At the r2SCAN+U level, K3Mg2NiF9 (P-3m1) shows a ΔE_hull of 2 meV per atom and a mass per unit volume of 3.45 g/cm³.

According to r2SCAN+U, YBi2NiO6 (R3) has a ΔE_hull of 143 meV per atom, a mass per unit volume of 7.87 g/cm³ and a SOC-corrected formation energy of -1.724 eV per atom.

According to r2SCAN+rVV10, TlSeO2F (P21/m) has a ΔE_hull of 2 meV per atom, an atomization energy per atom of 3.53 eV per atom, a mass per unit volume of 5.90 g/cm³ and a SOC-corrected formation energy of -1.165 eV per atom.

According to r2SCAN+rVV10, Na3UGe2Te6 (C2/m) has a ΔE_hull of 47 meV per atom, an atomization energy per atom of 3.41 eV per atom, a mass per unit volume of 5.64 g/cm³ and a SOC-corrected formation energy of -0.706 eV per atom.

At the r2SCAN level, YbAl2As2O7 (R32) shows a ΔE_hull of 110 meV per atom, an atomization energy per atom of 5.37 eV per atom, a mass per unit volume of 4.69 g/cm³ and a SOC-corrected formation energy of -2.460 eV per atom.

At the r2SCAN+rVV10 level, Cs2CeCu2Se4 (C2/m) shows a ΔE_hull of 0.0 meV per atom, an atomization energy per atom of 4.07 eV per atom and a mass per unit volume of 5.66 g/cm³.

According to r2SCAN, NaEu(SO4)2 (P21/m) has a ΔE_hull of 0.0 meV per atom, an atomization energy per atom of 4.75 eV per atom and a mass per unit volume of 3.89 g/cm³.

According to r2SCAN+rVV10, RbAlBr6 (P1) has a ΔE_hull of 26 meV per atom, an atomization energy per atom of 2.85 eV per atom and a mass per unit volume of 3.56 g/cm³.